Task: estimate the PBEsol result for LaPrSc2Pt4Ge4 (C2/m).
Answer: DOS near EF (about ±0.4 eV) 0.873 states/eV per atom, spin polarization near the Fermi level 49.60 %, largest atomic spin magnetic moment 1.948 μB and ΔH_mix relative to LaScPt2Ge2 (P-3m1) and PrScPt2Ge2 (P-3m1) 0.910 meV per atom

Task: estimate the HISS result for Sc substituting for Ta in Ta2AlC MAX phase (P63/mmc) (1 in 16).
Answer: DOS near EF (about ±0.4 eV) 0.223 states/eV per atom

Task: estimate the r2SCAN result for alpha-germanium.
Answer: DOS near EF (about ±0.4 eV) 0.028 states/eV per atom

Q: What does HSE06 give for Ta substituting for Zr (next to 1 B and 5 N) in Zr5BN4 (I4/m) (1 in 15)?
A: The DOS near EF (about ±0.4 eV) is 0.239 states/eV per atom.

Task: estimate the PBEsol result for Y2La2GePTe2 (No. 35) (periodic 2/2 multilayer).
Answer: DOS near EF (about ±0.4 eV) 0.349 states/eV per atom

Q: What does PBEsol give for iridium at the aluminum position in B8 aluminum phosphide (1 of 24 replaced)?
A: The DOS near EF (about ±0.4 eV) is 0.176 states/eV per atom.

Task: estimate the optB86b-vdW result for Pd3Hf (No. 221).
Answer: DOS near EF (about ±0.4 eV) 0.533 states/eV per atom

Task: estimate the optB88-vdW result for Nb2ScO6 (No. 14).
Answer: DOS near EF (about ±0.4 eV) 0.409 states/eV per atom

Task: estimate the PBEsol result for neutral bismuth on the indium site in BiIn2Pt9 (No. 123) (calculated in a cell of 24 atoms).
Answer: DOS near EF (about ±0.4 eV) 0.476 states/eV per atom

Task: estimate the r2SCAN result for Pd5AgSe (P4/mmm).
Answer: DOS near EF (about ±0.4 eV) 0.501 states/eV per atom

Q: What does HSE06 give for gallium at the tin position in SnIn2Ba5 (No. 69) (1 of 4 replaced)?
A: The DOS near EF (about ±0.4 eV) is 0.844 states/eV per atom.

Task: estimate the LDA (VWN) result for SnAu (No. 139).
Answer: DOS near EF (about ±0.4 eV) 0.468 states/eV per atom

Q: What does PBEsol give for NiCoWMo (No. 123) (periodic 2/2 multilayer)?
A: The DOS near EF (about ±0.4 eV) is 0.873 states/eV per atom, the spin polarization near the Fermi level is 3.52 %, the largest atomic spin magnetic moment is 0.539 μB, the MCA energy (positive for easy-axis anisotropy) is -0.001 meV per atom, the K_MCA (> 0 for an easy axis) is -0.007 MJ/m³ and the M_orb for the most magnetic atomic species is 0.027 μB.

Q: What does PBEsol give for a substitutional cobalt atom (14-fold site) in beta-tungsten (1 of 32 replaced)?
A: The DOS near EF (about ±0.4 eV) is 0.513 states/eV per atom, the spin polarization near the Fermi level is -3.81 %, the net magnetic moment of the simulation cell (spin only) is 1.504 μB and the largest atomic spin magnetic moment is 1.082 μB.

Q: What does HISS give for InLa2CaS (No. 123)?
A: The DOS near EF (about ±0.4 eV) is 0.427 states/eV per atom and the maximum phonon frequency at Γ (simulation cell) is 394.3 cm⁻¹.

Task: estimate the SOGGA result for Mo2B3 (Cmcm).
Answer: DOS near EF (about ±0.4 eV) 0.414 states/eV per atom